{"compound": "Ge2 Ni1 Sn1 Sr1", "space_group": "I4mm, no. 107", "method": "r2SCAN meta-GGA", "stiffness coefficient c11 [GPa]": 113, "stiffness coefficient c12 [GPa]": 59.6, "stiffness coefficient c13 [GPa]": 54.1, "stiffness coefficient c33 [GPa]": 120, "stiffness coefficient c44 [GPa]": 39.2, "stiffness coefficient c66 [GPa]": 38.8}
{"compound": "alpha-quartz silica", "space_group": "P3221, no. 154", "system": "(S_O + C_O) complex", "method": "HSE06 hybrid DFT", "remark": "C_O–S_O(+3) may not be converged", "total magnetic moment in charge state +3 [μ_B]": 1}